DFT results

When ordered ScSe₀.₇₅S₀.₂₅ in Cmmm, No. 65 is calculated with r2SCAN meta-GGA, the lowest principal value of ρe-ph at 300 K from the r2SCAN functional is 44.18 μΩ cm. We ran r2SCAN meta-GGA on SmPd5Ag4 in P-4m2 and found that its lowest principal value of ρe-ph at 300 K from the r2SCAN functional is 6.84 μΩ cm.